Calculated properties

* Zr2Co2In in P4/mbm: PBEsol+DMFT at 600 K with a fixed double counting magnetic-ion contribution to the states at the poorer edge of the DMFT gap (0 if there is no gap or a wide band sets it) 0.00 %, electronic heat capacity coefficient by DMFT 19.15 mJ/(mol K²)
* WMn5Al6Si6 in P4mm, double counting: fixed, bands: pbesol, kelvin: 600: PBEsol+DMFT at 600 K with a fixed double counting magnetic-ion contribution to the states at the poorer edge of the DMFT gap (0 if there is no gap or a wide band sets it) 0.00 %, electronic heat capacity coefficient by DMFT 5 mJ/(mol K²)
* V4MnFe3 in P-4m2: r2SCAN+DMFT at 600 K with a fixed double counting magnetic-ion contribution to the states at the poorer edge of the DMFT gap (0 if there is no gap or a wide band sets it) 0.00 %, electronic heat capacity coefficient by DMFT 56 mJ/(mol K²)
* V2Cr2C3 in Cmcm, double counting: fixed, bands: r2scan, kelvin: 600: r2SCAN+DMFT at 600 K with a fixed double counting magnetic-ion contribution to the states at the poorer edge of the DMFT gap (0 if there is no gap or a wide band sets it) 0.00 %, electronic heat capacity coefficient by DMFT 13.09 mJ/(mol K²)